Computed values

Q: What does r2SCAN+rVV10 give for In2ONCl (R-3m) (remark: or more)?
A: The hole effective mass in the heaviest direction is 50 m_0.

Task: estimate the r2SCAN result for Na3Ge3AsP2 (P3m1).
Answer: hole effective mass in the heaviest direction 2.82 m_0, separation ΔE between the top valence band and the next lower band at the hole band edge 1.07 eV and valence-band complexity factor 21.4

Q: What does r2SCAN give for CdZnGe2O6 (P21/c)?
A: The hole effective mass in the heaviest direction is 15.89 m_0, the separation ΔE between the top valence band and the next lower band at the hole band edge is 0.07 eV, the smallest vertical gap to the next band up among states near the conduction band edge is 2.11 eV, the minimum splitting between the top two valence bands near the VBM is 0.01 eV, the energy separation between the CBM and the opposite-spin conduction band edge is 0.00 eV and the energy separation between the VBM and the opposite-spin valence band edge is 0.00 eV.

Q: What does r2SCAN+rVV10 give for Tl2SeO3 (C2)?
A: The hole effective mass in the heaviest direction is 6.26 m_0, the separation ΔE between the top valence band and the next lower band at the hole band edge is 0.58 eV, the smallest vertical gap to the next band up among states near the conduction band edge is 0.06 eV, the minimum splitting between the top two valence bands near the VBM is 0.14 eV, the heavier-carrier mean m* is 2.46 m_0 and the ⟨m*⟩(heavier carrier)/⟨m*⟩(lighter carrier) is 1.28.

Q: What does r2SCAN+rVV10 give for BiSbOS2 (P4/nmm)?
A: The hole effective mass in the heaviest direction is 4.74 m_0, the separation ΔE between the top valence band and the next lower band at the hole band edge is 0.21 eV, the smallest vertical gap to the next band up among states near the conduction band edge is 0.00 eV, the minimum splitting between the top two valence bands near the VBM is 0.00 eV and the avg. intralayer hole eff. mass is 0.04 m_0.

Q: What does r2SCAN give for Mg2CdP2 (P-3m1)?
A: The hole effective mass in the heaviest direction is 1.74 m_0, the separation ΔE between the top valence band and the next lower band at the hole band edge is 0.53 eV, the smallest vertical gap to the next band up among states near the conduction band edge is 1.61 eV, the minimum splitting between the top two valence bands near the VBM is 0.22 eV, the energy separation between the CBM and the opposite-spin conduction band edge is 0.00 eV and the energy separation between the VBM and the opposite-spin valence band edge is 0.00 eV.

Q: What does r2SCAN+rVV10 give for ScI3 (P63/mmc)?
A: The hole effective mass in the heaviest direction is 7.38 m_0, the separation ΔE between the top valence band and the next lower band at the hole band edge is 0.81 eV, the smallest vertical gap to the next band up among states near the conduction band edge is 0.07 eV, the minimum splitting between the top two valence bands near the VBM is 0.18 eV, the m*_max (electrons and holes, all directions) is 7.38 m_0 and the heavier of the conduction- and valence-band DOS masses is 2.20 m_0.

Q: What does r2SCAN give for LiZn2BO4 (Pnma)?
A: The hole effective mass in the heaviest direction is 3.97 m_0, the separation ΔE between the top valence band and the next lower band at the hole band edge is 0.05 eV, the smallest vertical gap to the next band up among states near the conduction band edge is 1.51 eV, the minimum splitting between the top two valence bands near the VBM is 0.00 eV, the energy separation between the CBM and the opposite-spin conduction band edge is 0.00 eV and the energy separation between the VBM and the opposite-spin valence band edge is 0.00 eV.

Q: What does r2SCAN give for KNa2Sb (Fm-3m)?
A: The hole effective mass in the heaviest direction is 0.928 m_0, the separation ΔE between the top valence band and the next lower band at the hole band edge is 0.00 eV and the m*_max (electrons and holes, all directions) is 0.93 m_0.

Q: What does r2SCAN give for PbS (C2/m)?
A: The hole effective mass in the heaviest direction is 0.53 m_0, the separation ΔE between the top valence band and the next lower band at the hole band edge is 0.35 eV, the smallest vertical gap to the next band up among states near the conduction band edge is 0.11 eV, the minimum splitting between the top two valence bands near the VBM is 0.22 eV, the energy separation between the CBM and the opposite-spin conduction band edge is 0.00 eV and the energy separation between the VBM and the opposite-spin valence band edge is 0.00 eV.
Experiment gives PbS (Fm-3m) a hole mass of 0.1 m_e (approximate).

Task: estimate the r2SCAN+rVV10 result for NaGeH(OH) (R-3m) (remark: or more).
Answer: hole effective mass in the heaviest direction 50 m_0

Q: What does r2SCAN give for CaIn2P2 (P63/mmc)?
A: The hole effective mass in the heaviest direction is 0.78 m_0, the separation ΔE between the top valence band and the next lower band at the hole band edge is 0.99 eV, the smallest vertical gap to the next band up among states near the conduction band edge is 0.16 eV, the minimum splitting between the top two valence bands near the VBM is 0.89 eV and the heavier-carrier mean m* is 0.29 m_0.